When PtCu3 (#139) is calculated with DFT-PBEsol, the unit cell volume is 98.82 Å³ and the number of formula units Z is 2.
We ran DFT (r2SCAN) on LiOH (anhydrous lithium hydroxide) (#160) and found that its unit cell volume (hexagonal axes) is 68.40 Å³, its number of atoms in the cell is 9 and its volume per atom is 7.600 Å³.
When Cs2Rb2BeAs2 (#166) is calculated with WC, the unit cell volume (hexagonal axes, 21 atoms) is 832.7 Å³.
When Lu2HgS2F4 (P-3m1) is calculated with r2SCAN+rVV10, the unit cell volume (9 atoms) is 131.8 Å³ and the volume per atom is 14.65 Å³.
We ran DFT (r2SCAN) on Sc3GaS2 (#71) and found that its unit cell volume (12 atoms) is 225.0 Å³ and its volume per atom is 18.75 Å³.
When NiSn4 (#152) is calculated with DFT-PBEsol, the unit cell volume is 334.6 Å³ and the number of atoms in the cell is 15.
We ran DFT-PBEsol on Ti4CN3 (#221) and found that its unit cell volume (8 atoms) is 75.39 Å³.
We ran DFT (r2SCAN) on HfRu2RhIn2 (#123) and found that its unit cell volume (Z = 1) is 99.48 Å³ and its volume per atom is 16.58 Å³.